Compound; Symmetry; Theory; Remark; Formation enthalpy [eV/atom]
La2PdPt4Ge3; P-4m2, no. 115; r²SCAN; -; -0.95
SnGeSb2; R-3m, no. 166; r²SCAN+rVV10; -; 0.10
Ga(HF2)F2; C2/c, no. 15; r²SCAN+rVV10; -; -2.46
Mg2Rh5SnSi2; P4/mbm, no. 127; r²SCAN; -; -0.75
CaNi4AsP2; P4/mmm, no. 123; r²SCAN; -; -0.66
Nb2Te; P4/nmm, no. 129; LDA; doubtful: it includes the strain energy of another functional's geometry; -0.29
Li2HgGeTe4; I-42m; HSE06+D3; -; -0.50
MgNi2Zn; P4/mmm, no. 123; r²SCAN; -; -0.18
TaRhCu; I4mm; r²SCAN; -; -0.30
Ba2Cu2AlF11; P3_2, no. 145; r²SCAN; -; -3.27
alpha-N2O4; -; r²SCAN+rVV10; -; -0.23
Ca5MgIn4; P4/mmm; r²SCAN; -; -0.48
GdMoO4F; P2_1/c, no. 14; r²SCAN+U; -; -2.96
Zr3N4; Pnma, no. 62; r²SCAN; -; -1.81
HfFe4Ge2; P42/mnm; r²SCAN; -; -0.18
HfNiSi3; Cmmm, no. 65; PET-OMat-S (machine-learned potential); -; -0.53